Computed values

- LiBaH3 (space group Pm-3m): r2SCANh cell volume V 63.65 Å³, number of formula units Z 1
- Cu3SiTe4 (space group I-42m, #121): r2SCAN+rVV10 cell volume V (Z = 2) 404.0 Å³
- Rb7O2I3 (space group Cmmm, #65): r2SCAN+rVV10 cell volume V (Z = 2) 844.6 Å³
- Sn15GeO32 (space group Fmmm, #69): r2SCANh cell volume V 2260 Å³, number of formula units Z 4
- KLi3F4 (space group Pm-3m, #221): DFT-LDA cell volume V 92.93 Å³, number of formula units Z 1
- Sc3Si4Bi3 (space group P4/mmm, #123): r2SCAN+rVV10 cell volume V 218.7 Å³, number of atoms in the cell 10
- Co2Pd5AuNi6 (space group C2, #5): PET-OMat-S (machine-learned potential) cell volume V 366.0 Å³, number of formula units Z 2
- Ge2CSe6 (space group C222, #21): SevenNet-0 (machine-learned potential) cell volume V (Z = 2) 607.6 Å³